DFT results

When AgCo$_{2}$Al$_{3}$ (space group P4/mmm, no. 123) is calculated with r2SCAN, the lowest optical phonon at the zone centre (negative if imaginary) is 74.53 cm⁻¹. When MoIr$_{7}$ (space group Fm$\bar{3}$m, no. 225) is calculated with PBEsol, the lowest optical phonon at the zone centre (negative if imaginary) is 97.62 cm⁻¹, the electron-phonon coupling constant λ is 0.358 and the electrons' mean free path at 300 K is 9.016 nm. We ran PET-OMAD-S (machine-learned potential) on KSnH (space group Ama2) and found that its lowest optical phonon at the zone centre (negative if imaginary) is 51.67 cm⁻¹. When Ga$_{3}$AlN$_{2}$As$_{2}$ (space group Cm, no. 8) is calculated with r2SCAN, the lowest optical phonon at the zone centre (negative if imaginary) is 62.60 cm⁻¹. When Y3Ag2 (space group Cmmm) is calculated with PET-OMAD-S (machine-learned potential), the lowest optical phonon at the zone centre (negative if imaginary) is 58.67 cm⁻¹. We ran PET-OMat-S (machine-learned potential) on SrCd$_{2}$Sn$_{2}$ (space group P2$_{1}$/m, no. 11) and found that its lowest optical phonon at the zone centre (negative if imaginary) is 21.80 cm⁻¹. When BaNiRhGe$_{2}$ (space group I$\bar{4}$m2, no. 119) is calculated with SevenNet-l3i5 (machine-learned potential) (remark: doubtful: it relaxed to a cell whose proportions differ from the given one's by over 8%), the lowest optical phonon at the zone centre (negative if imaginary) is 68.32 cm⁻¹. When MgCdZn$_{3}$Te$_{5}$ (space group R3m, no. 160) is calculated with r2SCAN, the lowest optical phonon at the zone centre (negative if imaginary) is 23.94 cm⁻¹. When wurtzite GaP (biaxially strained by +1% in the (11$\bar{2}$0) plane) is calculated with PBEsol, the lowest optical phonon at the zone centre (negative if imaginary) is 75.66 cm⁻¹. We ran PBEsol on Cr3WSb8 (space group P422) (-3.6% biaxial strain in the (110) plane, other dimensions held) and found that its lowest optical phonon at the zone centre (negative if imaginary) is 56.73 cm⁻¹. We ran r2SCAN on Cd5S2Se3 (space group Imm2) and found that its lowest optical phonon at the zone centre (negative if imaginary) is 34.23 cm⁻¹. When Na$_{3}$WO$_{3}$F$_{3}$ (space group R3, no. 146) (under uniaxial strain of +2.4% in the [0001] direction, other dimensions fixed) is calculated with PBEsol, the lowest optical phonon at the zone centre (negative if imaginary) is 122.4 cm⁻¹, the mean electronic relative permittivity is 2.462, the long-wavelength refractive index (mean over directions) is 1.569 and the birefringence (extraordinary less ordinary index) is -0.083. When CdN$_{4}$H$_{8}$Cl$_{2}$ (space group C2/m, no. 12) is calculated with PET-OMat-S+D3(BJ) (machine-learned potential), the lowest optical phonon at the zone centre (negative if imaginary) is 66.79 cm⁻¹. When AuCu$_{4}$Ag (space group F$\bar{4}$3m, no. 216) is calculated with HSE06, the lowest optical phonon at the zone centre (negative if imaginary) is 55.28 cm⁻¹. When KRbAu2 (space group P4/mmm) is calculated with PET-OMAD-S (machine-learned potential), the lowest optical phonon at the zone centre (negative if imaginary) is 41.20 cm⁻¹. We ran PET-MAD-S 1.6 (machine-learned potential) on Rb$_{2}$K$_{2}$AgAuSb$_{2}$ (space group Pm, no. 6) and found that its lowest optical phonon at the zone centre (negative if imaginary) is 29.24 cm⁻¹.